At the DFT-PBE level, MoSi2-type Hf2Cu shows a volume of the unit cell (Z = 2) of 112.8 Å³ and a volume per atom of 18.81 Å³. At the r²SCAN+rVV10 level, RbZnPO4 (space group P21, monoclinic) shows a volume of the unit cell of 416.9 Å³, a number of formula units Z of 4 and a volume per atom of 14.89 Å³. At the PET-OMAD-S (machine-learned potential) level, wurtzite CdSe (space group P63mc, hexagonal) shows a unit cell volume of 112.6 Å³ and a number of atoms in the cell of 4. According to DFT-r2SCAN, EuRu2Si2 (space group I4/mmm, tetragonal) has a unit cell volume of 173.9 Å³ and a number of atoms in the cell of 10. At the DFT-r2SCAN level, NaCa3Al9Te16 (space group P1, triclinic) shows a conventional cell volume of 915.5 Å³ and a number of atoms in the cell of 29. At the GAM level, SnGe4C (space group P3m1, trigonal) shows a volume of the conventional unit cell of 138.5 Å³ and a number of formula units Z of 1. According to r²SCAN+U, Cu2ThO4 (space group I41/a, tetragonal) has a unit cell volume of 333.8 Å³ and a number of formula units Z of 4. According to DFT-r2SCAN, CoZn3 (space group I4/mmm, tetragonal) has a unit cell volume of 101.7 Å³ and a number of formula units Z of 2. According to r²SCAN+rVV10, Rb2AgRhBr6 (space group P-3m1) has a volume of the unit cell (10 atoms) of 305.9 Å³ and a volume per atom of 30.59 Å³. At the DFT-HSE06 level, InGa2Al2As5 (space group I-4m2, tetragonal) shows a cell volume V of 479.7 Å³, a number of atoms in the cell of 20 and a volume per atom of 23.99 Å³. At the r²SCAN+rVV10 level, InS (space group I4/mcm, tetragonal) shows a unit cell volume (16 atoms) of 397.8 Å³ and a volume per atom of 24.86 Å³. According to HSE06+D3, CaLu2Se4 (space group R-3m) has a cell volume V (hexagonal axes) of 533.4 Å³ and a number of formula units Z of 3. At the r²SCAN+rVV10 level, NiAgTe (space group P4/nmm, tetragonal) shows a unit-cell volume of 109.8 Å³, a number of atoms in the cell of 6 and a volume per atom of 18.30 Å³. At the DFT-HSE06 level, Cs2KOI (space group P4/mmm) shows a conventional cell volume of 188.3 Å³, a number of atoms in the cell of 5 and a volume per atom of 37.66 Å³. According to DFT-r2SCAN, Au8Zn2Al3 (space group Cmmm) has a conventional cell volume of 456.3 Å³, a number of formula units Z of 2 and a volume per atom of 17.55 Å³. According to DFT-HSE06, Pt3Ge (space group P63/mmc) has a unit cell volume (8 atoms) of 120.8 Å³ and a volume per atom of 15.10 Å³. According to LAK, Li2Pt3B (space group P4332, cubic) has a unit cell volume (24 atoms) of 323.8 Å³. At the DFT-r2SCAN level, KRhF6 (space group R-3, rhombohedral) shows a cell volume V (hexagonal axes, Z = 3) of 343.8 Å³ and a volume per atom of 14.33 Å³. According to DFT-PBE, SrSeO3 (space group P21/c, monoclinic) has a volume of the unit cell (Z = 4) of 335.4 Å³. According to r²SCAN+rVV10, Cs2SiH6 (space group Fm-3m, cubic) has a unit cell volume of 599.4 Å³ and a number of formula units Z of 4. According to DFT-PBEsol, BaAu3Bi3 (space group P63/m, hexagonal) has a cell volume of 385.2 Å³ and a number of formula units Z of 2. At the DFT-r2SCAN level, Sc4Cu2In5 (space group P2/m, monoclinic) shows a unit cell volume (Z = 1) of 228.4 Å³. According to DFT-PBEsol, MgSbSe2I (space group C2/m, monoclinic) has a volume of the unit cell of 536.4 Å³ and a number of atoms in the cell of 20. At the r²SCAN+D4 level, β-GaO(OH) (space group Pmn21) shows a unit-cell volume (8 atoms) of 62.16 Å³ and a volume per atom of 7.770 Å³. At the DFT-r2SCAN level, Ag6Si (space group P4/mmm, tetragonal) shows a cell volume V of 124.0 Å³ and a number of atoms in the cell of 7. At the DFT-r2SCAN level, Ca2YSbO6 (space group P21/c, monoclinic) shows a cell volume V (20 atoms) of 261.6 Å³. According to r²SCAN+rVV10, C12H15ClN4O3 (space group P-1, triclinic) has a unit cell volume of 648.2 Å³, a number of atoms in the cell of 70 and a volume per atom of 9.260 Å³. At the DFT-PBEsol level, Rh4Au (space group I4/m, tetragonal) shows a unit cell volume of 141.7 Å³ and a number of formula units Z of 2. At the DFT-PBE level, InGaPSb (space group R3m, rhombohedral) shows a cell volume V (hexagonal axes, 12 atoms) of 340.9 Å³. At the r²SCAN+rVV10 level, AlPSe4 (space group C2/c, monoclinic) shows a volume of the conventional unit cell of 671.8 Å³, a number of formula units Z of 4 and a volume per atom of 27.99 Å³. According to DFT-r2SCAN, InGa2N3 (space group Cmc21, orthorhombic) has a cell volume V of 302.6 Å³ and a number of formula units Z of 4. According to optB88-vdW, cubic Laves phase YbAl2 has a volume of the unit cell (Z = 8) of 484.3 Å³ and a volume per atom of 20.18 Å³.